Simulation summary

formula  symmetry  theory  heat of formation [eV atom⁻¹]  experiment
VBr2  P312  r2SCAN+rVV10  -1.2  VBr2 (CdI2 type, P-3m1): formation enthalpy = -83 kcal/mol (298 K)